Computed values

Compound; Symmetry; Theory; Result
SnO(001)/SrHfO₃(010) stack; -; r2SCAN+rVV10; "work of separation per unit area 0.44 J m⁻²; d_min (film–substrate) 3.18 Å; interface dipole Δ 0.03 eV"
Zr3Co8Zn; R3m; r2SCAN; "Zr 4d orbital occupancy per atom 3.3; occupied Zr 4d band center relative to the Fermi level -2.68 eV; Co 3d orbital occupancy per atom 7.8; occupied Co 3d band center relative to the Fermi level -2.52 eV; Zn 3d orbital occupancy per atom 9.9; occupied Zn 3d band center relative to the Fermi level -7.42 eV"